Calculated properties

[r2SCAN meta-GGA] film of Hf5Si3 on Ga2AsP(001): energy per unit interface area = 0.44 J m-2
[rev-vdW-DF2] chalcopyrite LiGaSe2: electron effective mass = 0.23 m₀
[GGA-PBEsol] NaBaAgSnS4 (I-4), neutral Sn vacancy, 32-atom cell: net spin magnetization integrated over the cell = 3.925 μ_B, maximum spin magnetic moment on a single atom = 0.320 μ_B
[r2SCAN meta-GGA] Y6Ir5 (Immm, orthorhombic): DOS at the Fermi level = 0.42 per eV per atom
[GGA-PBEsol] In4GaN4Bi (R3m): average volume per atom = 18.3 Å^3/atom
[r²SCAN+rVV10] NiVTe2 (Pmna): net magnetic moment μ = 0.00 μ_B/atom
[r2SCAN meta-GGA] Mg3Fe20B6(111) slab (Fm-3m, cubic): surface formation energy = 2.32 J m-2
[r²SCAN+rVV10 with HSE06 band edges] orthorhombic Pd3B(110) on a cubic NaBr(100) substrate (remark: this method failed a lab check: a barrier's change between two metals on one substrate): φBn = 2.08 eV, φBp = 3.25 eV
[r²SCAN and r²SCAN+rVV10] AgPSe2 (P212121, orthorhombic): total (electronic + ionic) dielectric constant = 9.7
[DD-RSH-CAM+SOC] Ba4As5P7 (P1): computed electronic band gap = 1.85 eV
[r2SCAN meta-GGA] PtB (P-1): Im ε_inter at ħω = 3 eV = 16, Im ε_inter at ħω = 5 eV = 11
[r2SCAN meta-GGA] YCu6O8Cl (Fm-3m, cubic): CIELAB lightness = 57, redness (a*) = 0.00, b* = -2, C* = 2
[MACE-MPA-0 (machine-learned potential)] La3O2S (P-3m1, trigonal): polycrystalline shear modulus in the Voigt-Reuss-Hill approximation = 46.60 GPa, VRH-averaged elastic modulus E = 121.1 GPa, elastic stiffness constant C11 = 150.2 GPa, elastic stiffness constant C12 = 68.10 GPa, elastic stiffness constant C13 = 78.57 GPa, elastic stiffness constant C33 = 154.5 GPa
[r²SCAN+SOC] Mg3La3PdAu2 (P31m), Y substituting for La, 1 in 9: substitutional energy = -0.10 eV
[Meep, on r²SCAN] Pd2CuCd (I4/mmm, tetragonal): wire-grid polarizer extinction ratio at 248 nm = 18.4 dB, WGP transmittance at 248 nm = 42 %
[r²SCAN+rVV10] CsBiHgSe3 (Cmcm, orthorhombic): bulk modulus K = 24 GPa
[TM] MgB2GeN4 (I-42m), at 16 GPa: computed electronic band gap = 3.09 eV
[r2SCAN meta-GGA] RuSb (Pnma), (101) surface, ending in Sb over Ru2Sb: workfunction = 4.69 eV
[HSE06 hybrid DFT] wurtzite ZnTe, +1% biaxial strain parallel to (11-20): lowest q = 0 optical phonon frequency ν_opt (minus sign if imaginary) = 43.81 cm^-1
[r2SCAN meta-GGA] LiBH4 (Pnma): ⟨V_Bader⟩(Li) = 3.6 Å^3, ⟨V_Bader⟩(B) = 3.7 Å^3, ⟨V_Bader⟩(H) = 10.8 Å^3
[r²SCAN+rVV10] K3La2PuS6 (C2/m, monoclinic): Pu–S nearest-neighbor distance = 2.83 Å, La–S nearest-neighbor distance = 2.90 Å, K–S nearest-neighbor distance = 3.20 Å
[r²SCAN+rVV10] CuAuAs2Te2 (P21/c, monoclinic): enthalpy of formation = -0.03 eV per atom
[G0W0@HSE06 with spin-orbit coupling] AgInGe2As4 (I-4, tetragonal), start: HSE06: classification margin from one-shot GW = 0.09 eV, E_inv (G0W0, negative for inverted bands) = 0.09 eV
[r2SCAN meta-GGA] Ni8PtB2 (C2/m, monoclinic): plasma frequency ωp = 3.04 eV, vF,rms = 2.17 ×10⁵ m/s, product of resistivity and mean free path = 13.3 ×10⁻¹⁶ Ω m², minimum unscreened plasma frequency = 2.78 eV, Drude plasma energy (maximum over directions) = 3.47 eV, ρ × λ (best axis) = 10.8 ×10⁻¹⁶ Ω m²
[r2SCAN meta-GGA] Li4TiS4 (I-42m): lattice contribution to the thermal conductivity along a at 300 K (Boltzmann transport, r2SCAN functional) = 4.12 W/(m·K), κph(300 K) parallel to b from the Peierls–Boltzmann equation at the r²SCAN level = 4.12 W/(m·K), phonon thermal conductivity along the c axis at 300 K from r2SCAN Boltzmann transport calculations = 2.59 W/(m·K), Λ50 at 300 K (phonon BTE, r2SCAN) = 34.6 nm, isotopically pure average lattice thermal conductivity at 300 K (r2SCAN, BTE) = 3.65 W/(m·K), four-phonon scattering fraction for heat-carrying modes at 300 K from the Boltzmann transport equation with r2SCAN = 18.2 %
[r2SCAN meta-GGA] Ba3YIn4 (P4/mmm): zz component of the Y electric-field-gradient tensor in its principal axis system = 5.71 ×10²¹ V/m², electric field gradient asymmetry η at the yttrium nucleus = 0.00
[HSE06 hybrid DFT] Na5Br4Cl (Immm, orthorhombic): computed smallest valence-to-conduction band separation at the same k-point = 5.54 eV, computed band gap including spin-orbit coupling = 5.40 eV, computed direct gap Eg,dir with spin-orbit coupling included = 5.40 eV
[r2SCAN meta-GGA] Rh2Pt4In7Sn (Pm, monoclinic): lattice parameter a = 7.211 Å, b-axis lattice constant = 4.185 Å, c-axis lattice parameter = 9.957 Å, ρ_calc = 10.87 g/cc, average nearest-neighbor distance ⟨dNN⟩ = 2.696 Å, cell angle beta (conventional cell) = 104.0 degrees
[BEEF-vdW] Sn3Se4 (C2/m): D(E) averaged from about 0.2 eV below to about 0.2 eV above EF = 0.411 states/eV per atom
[r²SCAN+rVV10] Ag3BiSe4 (C2/m, monoclinic) (remark: with most of the surface rearranged): elongation of the equilibrium crystal shape = 1.01, flatness of the minimum-surface-energy crystal shape = 1.05, area fraction of the dominant facet family in the Wulff shape = 17 %, area-averaged γ of the equilibrium crystal shape (ECS) = 0.56 J m-2, ΔEf (5 nm particle) = -0.091 eV per atom, sphericity Ψ of the equilibrium particle shape = 0.96
[r²SCAN+rVV10] K(110) on BaF2(111) (fluorite structure) (remark: this method failed a lab check: a work of adhesion's change between two substrates): interface separation energy = 0.240 J m-2, min(W_sep, 2γ_metal) = 0.236 J m-2
[r²SCAN+rVV10] AuSbP2F12 (P21/c): ⟨V_Bader⟩(Au) = 27.3 Å^3, ⟨V_Bader⟩(Sb) = 8.2 Å^3, ⟨V_Bader⟩(P) = 7.3 Å^3, ⟨V_Bader⟩(F) = 15.9 Å^3